First-principles data

rhombohedral IrNi<sub>3</sub>Si<sub>4</sub> (R3) by DFT-PBE => conventional cell volume (hexagonal axes) 289.9 Å³, number of atoms in the cell 24
tetragonal NiCr<sub>2</sub>O<sub>4</sub> (I4<sub>1</sub>md) by DFT (r2SCAN) => cell volume (Z = 4) 286.2 Å³, volume per atom 10.22 Å³
MgSc2O4 (Fd-3m) by OFR2 => cell volume (Z = 8) 664.3 Å³, volume per atom 11.86 Å³
Ni2GeSi (Pmc21) by PET-OMat-S (machine-learned potential) => unit cell volume 103.1 Å³, number of formula units Z 2
tetragonal Pt<sub>6</sub>InGe (P4/mmm) by DFT (r2SCAN) => volume of the unit cell (8 atoms) 125.3 Å³
cubic CoIr<sub>3</sub> (Pm-3m) by DFT (r2SCAN) => unit cell volume 54.16 Å³, number of atoms in the cell 4
orthorhombic NaNbO<sub>3</sub> (Pnma) by DFT (r2SCAN) => cell volume V 233.8 Å³, number of formula units Z 4
orthorhombic KTaS<sub>3</sub> (Cmc2<sub>1</sub>) by r²SCAN+rVV10 => conventional cell volume 500.6 Å³, number of formula units Z 4